Task: estimate the LDA result for Rb₂MoCl₄Br₂ (I4/mmm).
Answer: unit cell volume 464.0 Å³, number of atoms in the cell 18 and volume per atom 25.78 Å³

Task: estimate the r²SCAN result for Zr₆Al₂P (P6̄2m).
Answer: volume of the conventional unit cell (9 atoms) 184.3 Å³

Task: estimate the GGA-PBEsol result for CuTeSe (P2₁3).
Answer: conventional cell volume (12 atoms) 247.7 Å³ and volume per atom 20.64 Å³

Task: estimate the HSE06 result for LiPb₃SiSe₄Br₃ (P3̄).
Answer: unit cell volume 760.3 Å³, number of formula units Z 2 and volume per atom 31.68 Å³

Q: What does r²SCAN give for Au₃InSnBi (R3)?
A: The unit cell volume (hexagonal axes, 18 atoms) is 420.7 Å³ and the volume per atom is 23.37 Å³.

Task: estimate the r²SCAN result for TiZn₂Ge (C2/m).
Answer: unit cell volume (8 atoms) 117.6 Å³

Task: estimate the HSE06+D3 result for InSiTe₃ (R3̄).
Answer: unit-cell volume (hexagonal axes) 868.2 Å³ and number of formula units Z 6

Task: estimate the r²SCAN result for alpha-titanium aluminum carbide 312.
Answer: unit cell volume 152.0 Å³ and number of atoms in the cell 12